Formula & Symmetry & Case & Functional & Remark & Result \\
\hline
ZnLi$_{2}$SiTe$_{4}$ & I$\bar{4}$2m, No. 121 & - & DFT-HSE06 & - & theoretical least direct gap 1.80 eV \\
a-Si$_{0.51}$Al$_{0.41}$Ti$_{0.08}$O$_{1.79}$ & - & - & DFT-r2SCAN & a learned potential made the glass & formation energy -2.997 eV/atom \\
Nb$_{2}$BaXe$_{5}$F$_{22}$ & Fmmm, No. 69 & - & DFT-r2SCAN & - & quadrupole coupling size (Nb) 25.3 MHz; highest NQR line (Nb) 4.22 MHz \\
NbTaLi$_{2}$O$_{6}$ & R3, No. 146 & - & DFT-r2SCAN & - & shear modulus 79.1 GPa; Young's modulus 196 GPa; Poisson ratio 0.24; density 6.05 g/cm³; hydrostatic bulk modulus 124 GPa; universal anisotropy index 0.04 \\
La4GePS2 & P2/m & - & r2SCAN+rVV10 & - & formation energy -2.0 eV per atom \\
La$_{3}$BO$_{3}$N$_{2}$ & Pnma, No. 62 & CB electrons & HSE06 with spin–orbit coupling & - & Seebeck coefficient at 300 K (doping 1e+18 per cm³) -429 μV/K; Seebeck coefficient at 300 K (doping 1e+19 per cm³) -236 μV/K; Seebeck coefficient at 300 K (doping 1e+20 per cm³) -83 μV/K \\
FeCoAs & F$\bar{4}$3m, No. 216 & - & DFT-PBEsol & - & net magnetic moment 0.4 μB per atom \\
BiNa$_{3}$O$_{4}$ & P2/c, No. 13 & at 600 kelvin & DFT-r2SCAN & - & cubic forces at classical thermal displacements percent of harmonic 26; four phonon percent of heat carrying phonons scattering 18; tunnelling percent of conductivity 27 \\
Co$_{6}$La$_{12}$Sb & Im$\bar{3}$, No. 204 & - & DFT-r2SCAN & - & log moment slope with log volume 3.68; hydrostatic bulk modulus 38.3 GPa \\
C$_{6}$H$_{6}$N$_{4}$NiS$_{2}$ & P2$_{1}$2$_{1}$2$_{1}$, No. 19 & - & r2SCAN+rVV10 & - & electrons per atom (filled shells, Ni 3d) 8.3; band centre from the valence band top (filled shells, Ni 3d) -1.94 eV; electrons per atom (filled shells, C 2p) 2.5; band centre from the valence band top (filled shells, C 2p) -5.43 eV; electrons per atom (filled shells, N 2p) 3.7; band centre from the valence band top (filled shells, N 2p) -4.38 eV \\
CuNi2AuN & P4/mmm & - & SG4 & - & resistivity times mean free path, ρλ (in the basal plane) 10.37 10⁻¹⁶ Ω m²; resistivity times mean free path, ρλ (along c) 26.55 10⁻¹⁶ Ω m²; Poisson's ratio (Hill average) 0.342; longitudinal speed of sound in a polycrystal 5.244 km/s; transverse speed of sound in a polycrystal 2.567 km/s; elastic Debye temperature 385.8 K \\
Nb$_{2}$Ta$_{2}$C$_{3}$(001) slab & C2/m, No. 12 & - & DFT-r2SCAN & - & surface energy 2.5 J/m² \\